TiCuSn (space group I4/mmm) by r2SCAN -> volume 17.2 Å^3/atom
Ba2BiInO6 (space group Fm-3m) by r2SCAN -> volume 15.2 Å^3/atom
CaRu2 (space group Cmcm) by r2SCAN -> volume 17.6 Å^3/atom
RbZn3F9 (space group P6/mmm) by r2SCAN -> volume 13.9 Å^3/atom
Ni8In2Sb (space group C2/m) by r2SCAN -> volume 12.9 Å^3/atom
BaIr2Tl5 (space group Immm), at 4.5 GPa by PET-MAD-S 1.6 (machine-learned potential) -> volume 24.3 Å^3/atom
La2AlCrS6 (space group P21/c) by r2SCAN -> volume 20.6 Å^3/atom
InAlSbAs (space group Pmm2) by MACE-MPA-0 (machine-learned potential) -> volume 29.4 Å^3/atom
Ti2ZnGe3 (space group Amm2) by r2SCAN -> volume 15.7 Å^3/atom
ScZr3C2ON (space group Pm) by r2SCAN -> volume 12.4 Å^3/atom